Calculated properties

Task: estimate the r2SCAN+U result for NpLiF$_{4}$ in C2/c.
Answer: magnetic moment 0.00 μB/formula unit